First-principles data

ZrAsTe (space group Immm) by DFT (r2SCAN) => unit cell volume (12 atoms) 289.7 Å³, volume per atom 24.14 Å³
barium strontium hafnium sulfide BaSrHf₃S₈ (space group #8) by MACE-MPA-0 (machine-learned potential) => unit cell volume 692.9 Å³, number of formula units Z 2
potassium cadmium telluride K₆CdTe₄ (space group #186) by r2SCAN+rVV10 => unit cell volume (22 atoms) 865.3 Å³
gadolinium copper indium oxide GdCuInO₄ (space group #107) by DFT (PBEsol) => unit cell volume 168.3 Å³, number of formula units Z 2
Ni2In (space group C2/m) by MACE-MPA-0 (machine-learned potential) => unit cell volume (12 atoms) 169.8 Å³, volume per atom 14.15 Å³
Mo2S2SeTe (space group P3m1) by r2SCAN+D3(BJ) => unit cell volume 120.6 Å³, number of formula units Z 1, volume per atom 20.10 Å³
strontium lanthanum nitride Sr₂LaN₂ (space group #166) by rev-vdW-DF2 => unit cell volume (hexagonal axes) 367.8 Å³, number of atoms in the cell 15, volume per atom 24.52 Å³
hcp yttrium by DFT (PBE) => unit cell volume (2 atoms) 65.74 Å³
zirconium copper hydride Zr₂CuH₂ (space group #139) by r2SCAN+D3 => unit cell volume 122.7 Å³, number of formula units Z 2
sodium hexabromoplatinate(IV) (space group #148) by PET-MAD-S 1.6+D3(BJ) (machine-learned potential) => unit cell volume (hexagonal axes) 734.1 Å³, number of formula units Z 3
Co6Al5Si (space group Cmmm) by DFT (PBEsol) => unit cell volume (Z = 2) 265.9 Å³
Ga₄As₃Bi (space group #215) by GFN1-xTB (tight binding) => unit cell volume (8 atoms) 218.7 Å³
Au-Li-Ag-Zn compound Au₆LiAgZn₄ (space group #139) by PET-OMAD-S (machine-learned potential) (remark: doubtful: it relaxed to a cell whose proportions differ from the given one's by over 8%) => unit cell volume 371.8 Å³, number of atoms in the cell 24
alpha-TiAu by DFT (LDA) => unit cell volume 63.79 Å³, number of atoms in the cell 4, volume per atom 15.95 Å³
Pd-Ag compound Pd₄Ag₅ (space group #71) by hybrid DFT (HSE06) => unit cell volume (18 atoms) 294.5 Å³
Lu₄SnC₂P (space group #187) by DFT (PBEsol) => unit cell volume (8 atoms) 149.4 Å³
AlGa4NSb4 (space group R3m) by DFT (r2SCAN) => unit cell volume (hexagonal axes) 751.8 Å³, number of atoms in the cell 30, volume per atom 25.06 Å³
lead cadmium telluride Pb₃Cd₂Te₅ (space group #166) by PET-MAD-S 1.6 (machine-learned potential) => unit cell volume (hexagonal axes) 964.7 Å³, number of atoms in the cell 30
ordered CdS₀.₅Se₀.₅ (space group #160) by Stillinger-Weber (force field) => unit cell volume (hexagonal axes) 314.8 Å³, number of atoms in the cell 12
Os-Ru-Rh compound OsRuRh₈ (space group #10) by TM => unit cell volume (Z = 1) 137.2 Å³
Zr8N5 (space group P-4m2) by DFT (r2SCAN) => unit cell volume 194.6 Å³, number of formula units Z 1
rocksalt zinc sulfide (space group #225) by DFT (r2SCAN) => unit cell volume (8 atoms) 129.8 Å³
Pb3GeSn2 (space group Imm2) by DFT (r2SCAN) => unit cell volume (12 atoms) 435.8 Å³
Ca-Pt-Al compound CaPtAl₂ (space group #63) by PET-OMat-S (machine-learned potential) => unit cell volume 322.7 Å³, number of formula units Z 4
Ta-Pt-In compound TaPtIn (space group #216) by DFT (PBEsol) => unit cell volume 237.4 Å³, number of formula units Z 4
PbSiTeO₆ (space group #149) by DFT (r2SCAN) => unit cell volume (Z = 1) 117.7 Å³, volume per atom 13.08 Å³
indium aluminum nitride InAlN₂ (space group #156) by DFT (r2SCAN) => unit cell volume 51.68 Å³, number of formula units Z 1, volume per atom 12.92 Å³
α-silicon nitride (space group #159) by GFN1-xTB (tight binding) => unit cell volume 320.0 Å³, number of formula units Z 4
lanthanum yttrium oxide La₂YO₃ (space group #164) by DFT (PBEsol) => unit cell volume (6 atoms) 92.63 Å³
Ta4VW5 (space group P4/mmm) by DFT (r2SCAN) => unit cell volume 163.6 Å³, number of atoms in the cell 10
Li₂SiS₃ (space group #36) by PET-MAD-S 1.6 (machine-learned potential) => unit cell volume 469.9 Å³, number of atoms in the cell 24, volume per atom 19.58 Å³
Sr₆SeTe₃S₂ (space group #5) by DFT (PBEsol) => unit cell volume (24 atoms) 762.7 Å³, volume per atom 31.78 Å³